Calculated properties

| formula | functional | min. direct gap minus E_g (optimally tuned hybrid DFT) [eV] | tuned short-range Fock exchange fraction α [%] | Wannier spread Ω of the orbital used for tuning [Å²] |
|---|---|---|---|---|
| calcite-type CMgO3 | an optimally tuned hybrid (PBE-based) | 0.47 | 36.6 | 1.64 |